{"formula": "GeSb3Se6", "sg": "#146", "xc": "r²SCAN", "magnetic moment [μB/formula unit]": 0.00}
{"formula": "zinc-blende CoN", "xc": "r²SCAN", "magnetic moment [μB/formula unit]": 0.00}
{"formula": "PaPtSi", "sg": "#187", "xc": "r²SCAN", "magnetic moment [μB/formula unit]": 0.00}
{"formula": "IrAg", "sg": "#129", "xc": "r²SCAN", "magnetic moment [μB/formula unit]": 0.00}
{"formula": "IrZn5", "sg": "#156", "xc": "GGA-PBEsol", "magnetic moment [μB/formula unit]": 0.00}
{"formula": "Li5Mn2CrO8", "sg": "#12", "xc": "r2SCAN+U", "magnetic moment [μB/formula unit]": 0.00}
{"formula": "MnAg4Au4Cu2", "sg": "#8", "xc": "vdW-DF2", "remark": "another spin order may be lower", "magnetic moment [μB/formula unit]": 3.96}
{"formula": "CsAg2BaTe4", "sg": "I4mm", "xc": "r²SCAN", "magnetic moment [μB/formula unit]": 0.00}
{"formula": "marcasite FeTe2", "sg": "#58", "xc": "RPBE", "magnetic moment [μB/formula unit]": 0.00}
{"formula": "Pt3ZnB", "sg": "#166", "xc": "r²SCAN", "magnetic moment [μB/formula unit]": 0.00}
{"formula": "ZnNi12O6(OH)10F4", "sg": "#12", "xc": "r2SCAN+U", "remark": "the magnetic order is undecided", "magnetic moment [μB/formula unit]": 8.00}
{"formula": "BaSrH3", "sg": "#221", "xc": "BEEF-vdW", "magnetic moment [μB/formula unit]": 0.00}